Simulation summary

## intermetallic Ca₄Pd₃Ag in P4/mmm
r2SCAN meta-GGA results
interband imaginary permittivity ε″ at 3 eV: 4.7
interband imaginary permittivity ε″ at 5 eV: 3.7

## La5YAg6 in Cmmm
r2SCAN meta-GGA results
450 nm reflectance: 45 %
550 nm reflectance: 46 %
633 nm reflectance: 51 %
650 nm reflectance: 53 %